| compound | symmetry | theory | result |
|---|---|---|---|
| La4PdIn3 | P4/mmm | DFT-r2SCAN | states at the Fermi level per eV per atom of its element (La 5d) 0.87; states at the Fermi level per eV per atom of its element (La 4f) 0.097; states at the Fermi level per eV per atom of its element (Pd 4d) 0.13; states at the Fermi level per eV per atom of its element (In 5s) 0.040; states at the Fermi level per eV per atom of its element (In 5p) 0.41 |
| Y₅Pd₂Bi | I4/mcm | DFT-r2SCAN | states at the Fermi level per eV per atom of its element (Y 4d) 0.88; states at the Fermi level per eV per atom of its element (Pd 4d) 0.11; states at the Fermi level per eV per atom of its element (Bi 6s) 0.018; states at the Fermi level per eV per atom of its element (Bi 6p) 0.11 |
| SmSbTe | P4/nmm | r2SCAN+rVV10 | states at the Fermi level per eV per atom of its element (Sm 5d) 0.060; states at the Fermi level per eV per atom of its element (Sb 5s) 0.026; states at the Fermi level per eV per atom of its element (Sb 5p) 0.18; states at the Fermi level per eV per atom of its element (Te 5s) 0.006; states at the Fermi level per eV per atom of its element (Te 5p) 0.27 |
| Ti₆NbIn₅ | Cmmm | DFT-r2SCAN | states at the Fermi level per eV per atom of its element (Ti 3d) 1.18; states at the Fermi level per eV per atom of its element (Nb 4d) 0.63; states at the Fermi level per eV per atom of its element (In 5s) 0.014; states at the Fermi level per eV per atom of its element (In 5p) 0.19 |